diindium trisulfide (#8); r2SCAN meta-GGA; unit cell volume (Z = 2) 238.5 Å³